Calculated properties

1. Pd4InGa3Sn4 [P-43m]: r2SCAN cell volume V 246.5 Å³, number of formula units Z 1, volume per atom 20.55 Å³
2. sodium silver scandium chloride Na2AgScCl6 [R-3]: r2SCAN+D3(BJ)-ATM cell volume V (hexagonal axes, 30 atoms) 719.9 Å³
3. Pd2Ag3Au [P-3m1]: r2SCAN unit cell volume 197.0 Å³, number of atoms in the cell 12
4. rock-salt PbSe [Fm-3m]: r2SCAN conventional cell volume 235.9 Å³, number of atoms in the cell 8